DFT results

With DFT-PBE, we obtain for HfZrNb₂O₈ [Pmm2] a unit cell volume (12 atoms) of 133.0 Å³. With DFT-PBE, we obtain for half-Heusler CrNiSb a unit cell volume of 204.6 Å³ and a number of formula units Z of 4. With rVV10, we obtain for benitoite (BaTiSi₃O₉) a unit cell volume (Z = 2) of 384.2 Å³. Calculations on GaAlO₃ [Cm] with PW91 yield a unit cell volume (20 atoms) of 206.6 Å³. With DFT-r2SCAN, we obtain for Zr₂VPt [P4/mmm] a unit cell volume (4 atoms) of 74.20 Å³. Calculations on C16H10ZnN4S4 [C2] with r2SCAN+D3(BJ)-ATM yield a unit cell volume (70 atoms) of 847.3 Å³. Calculations on Hf₅ZrP₂As₂ [Amm2] with DFT-PBEsol yield a unit cell volume of 381.5 Å³, a number of formula units Z of 2 and a volume per atom of 19.08 Å³. Calculations on Zr₂AuAl [Pmmm] with DFT-r2SCAN yield a unit cell volume (Z = 1) of 77.24 Å³. With DFT-PBE, we obtain for Hg5Se2Te3 [R3m] a unit cell volume (hexagonal axes, 30 atoms) of 1030 Å³ and a volume per atom of 34.33 Å³. With DFT-HSE06, we obtain for Cs₃RbSe₂ [I4̄2d] a unit cell volume of 1170 Å³ and a number of formula units Z of 4. Calculations on Li₄Mn₃Fe₃Nb₂O₁₆ [P1] with DFT-r2SCAN yield a unit cell volume (Z = 1) of 291.5 Å³ and a volume per atom of 10.41 Å³. With r2SCAN+U, we obtain for γ-tungsten oxide (W₁₈O₄₉) a unit cell volume of 892.4 Å³ and a number of formula units Z of 1. Calculations on Li2NbSe2 [P-4m2] with DFT-PBEsol yield a unit cell volume (5 atoms) of 100.5 Å³. Calculations on Cu₄O₃ [I4₁/amd] with r2SCAN+rVV10 yield a unit cell volume of 327.3 Å³, a number of formula units Z of 4 and a volume per atom of 11.69 Å³. Calculations on Al₅C₃N [P6₃/mmc] with DFT-r2SCAN yield a unit cell volume (18 atoms) of 199.6 Å³. Calculations on La₁₁In₉Al₄ [Cmmm] with DFT-r2SCAN yield a unit cell volume of 1395 Å³ and a number of formula units Z of 2. With r2SCAN+rVV10, we obtain for CIF₃ (trifluoromethyl iodide) [Cmce] a unit cell volume (Z = 8) of 782.8 Å³ and a volume per atom of 19.57 Å³. With DFT-HSE06, we obtain for K₂ZrTaC₆ [Fm3̄m] a unit cell volume (40 atoms) of 673.5 Å³ and a volume per atom of 16.84 Å³. Calculations on MgAgZnSb [F-43m] with DFT-PBEsol yield a unit cell volume of 316.6 Å³ and a number of formula units Z of 4. Calculations on Pb₅ZnSe₂Te₄ [P3m1] with DFT-PBEsol yield a unit cell volume of 461.1 Å³ and a number of atoms in the cell of 12. Calculations on Li₄SrSb₂ [R3̄m] with PET-OMAD-S (machine-learned potential) yield a unit cell volume (hexagonal axes) of 471.0 Å³, a number of formula units Z of 3 and a volume per atom of 22.43 Å³. With DFT-PBE, we obtain for Pb₃Hf₂TiO₉ [P4/mmm] a unit cell volume of 206.3 Å³ and a number of formula units Z of 1. Calculations on perovskite-type TmRh₃B with DFT-PBE yield a unit cell volume of 72.80 Å³ and a number of atoms in the cell of 5. With r2SCAN+rVV10, we obtain for Li₂Tl₂SiTe₄ [Ibam] a unit cell volume of 1101 Å³ and a number of atoms in the cell of 36.